{"formula": "tetragonal LaNiAgGa2", "sg": "No. 129", "xc": "r2SCAN", "V_zz at the La nucleus [×10²¹ V/m²]": 7.30, "EFG asymmetry parameter η at the La site": 0.00, "magnitude of C_Q(La) [MHz]": 36.4, "highest nuclear quadrupole resonance frequency of lanthanum [MHz]": 7.79, "V_zz at the Ni nucleus [×10²¹ V/m²]": -0.90, "EFG asymmetry parameter η at the Ni site": 0.00}
{"formula": "tetragonal Y8GaGe5", "sg": "No. 82", "xc": "r2SCAN", "absorption cross section per particle volume (C_abs/V) for a small sphere immersed in water, 400 to 700 nm [μm²/μm³]": 18, "absorption cross section per particle volume (C_abs/V) for a small sphere immersed in water, 700 to 1350 nm [μm²/μm³]": 5.3}
{"formula": "rhombohedral BaSc2Pt9", "sg": "No. 166", "xc": "r2SCAN", "density of states at the Fermi energy including spin-orbit interaction [per eV per atom]": 0.75}
{"formula": "ScCo3C", "sg": "Pm-3m", "case": "dilute In solute", "xc": "r2SCAN", "remark": "it replaces Sc", "E_sol at the solubility limit [eV]": 1.70, "volume change [Å³ per solute atom]": -0.8}
{"formula": "tetragonal CaPt2AlGe", "sg": "No. 129", "xc": "r2SCAN", "CIELAB lightness L*": 83, "CIELAB a*": -2, "b* (CIELAB color)": 18, "C* value in CIELAB color space": 18}
{"formula": "tetragonal ordered Ga0.5Al0.5Sb", "sg": "No. 115", "xc": "r2SCAN+rVV10", "a-axis lattice thermal conductivity at 300 K (r2SCAN, phonon BTE) [W m⁻¹ K⁻¹]": 43.21, "r2SCAN lattice thermal conductivity κ_L in the b direction at 300 K from the phonon Boltzmann equation [W m⁻¹ K⁻¹]": 43.21, "lattice thermal conductivity κ_L in the c direction at 300 K from the phonon BTE with the r2SCAN functional [W m⁻¹ K⁻¹]": 38.25, "phonon mean free path at 50% cumulative lattice thermal conductivity at 300 K (BTE, r2SCAN) [nm]": 1001.9, "mean κ_lat at 300 K with no phonon–isotope scattering (r2SCAN phonon BTE) [W m⁻¹ K⁻¹]": 42.46, "four-phonon scattering fraction for heat-carrying modes at 300 K from the Boltzmann transport equation with r2SCAN [%]": 21.2}
{"formula": "monoclinic Rb2NaCeBr6", "sg": "No. 14", "xc": "r2SCAN+U", "E(VB) − E(VB−1) in the spin channel of the valence-band maximum [eV]": 0.00, "ΔE to VB top of opposite spin [eV]": 1.55}
{"formula": "monoclinic Cs2Zn3PuF12", "sg": "No. 12", "xc": "r2SCAN+U", "calculated direct band gap [eV]": 1.03, "calculated electronic band gap E_g with SOC included [eV]": 1.17}
{"formula": "tetragonal Fe2MnPt2Ni", "sg": "No. 99", "xc": "r2SCAN", "remark": "not the ground state", "ΔE_f [eV per atom]": -0.31}
{"formula": "rhombohedral Ba3Lu4O9", "sg": "No. 155", "case": "(10-11) slab, outermost layer 2 O, subsurface Ba, from the bulk band edges", "xc": "r2SCAN", "surface electron affinity (EA) [eV]": 1.07}
{"formula": "orthorhombic AgMgTe2", "sg": "No. 38", "xc": "r2SCAN+rVV10", "calculated electronic band gap E_g with SOC included [eV]": 0.00}
{"formula": "orthorhombic YPt2Si2", "sg": "No. 69", "xc": "r2SCAN", "hyperbolic window width [eV]": 0.00, "avg. Im ε_inter for λ from 800 to 2500 nm": 28}